{"compound": "monoclinic bismuth manganite(001)", "space_group": "C2/c, #15", "system": "terminated by a half layer of Mn over O", "method": "r²SCAN", "surface energy [J/m2]": 1.15}
{"compound": "La3GaO (lanthanum gallium oxide)", "space_group": "Pm-3m, #221", "system": "(310) surface plane", "method": "r2SCAN+rVV10", "surface energy [J/m2]": 1.13}